Computed values

Formula  Space group  Functional  Result
cerussite (lead(II) carbonate)  Pnma  r²SCAN+D3  cell volume 266.8 Å³; number of formula units Z 4
scheelite scandium orthovanadate  -  r2SCAN meta-GGA  volume of the conventional unit cell 249.8 Å³; number of formula units Z 4
Mg2Pt9Sn  P4/mmm  r2SCAN meta-GGA  unit cell volume 186.4 Å³; number of atoms in the cell 12
Ti3ZnN  P4/mbm  r2SCAN meta-GGA  conventional cell volume (Z = 2) 136.3 Å³
Ca2ZrTe4  Pbam  r²SCAN+rVV10  volume of the unit cell (Z = 2) 450.9 Å³
Ga4AsSb3  Amm2  PET-MAD-S 1.6 (machine-learned potential)  volume of the unit cell 437.7 Å³; number of atoms in the cell 16; volume per atom 27.36 Å³
AgCd2GaTe4  Pm  r2SCAN meta-GGA  unit cell volume (8 atoms) 266.7 Å³
YOCl  Pmmn  HSE06+D3  unit cell volume (6 atoms) 125.8 Å³
La2ScNiPt2C4  Pm  r2SCAN meta-GGA  unit-cell volume (80 atoms) 1307 Å³; volume per atom 16.34 Å³
CoNiGe4  R-3m  HSE06 hybrid DFT  unit-cell volume (hexagonal axes) 264.9 Å³; number of formula units Z 3
K2AgVS4  Fddd  r2SCAN meta-GGA  volume of the unit cell (Z = 8) 1683 Å³
Hf3ZrN2  Amm2  DFT (PBE)  volume of the unit cell (12 atoms) 188.0 Å³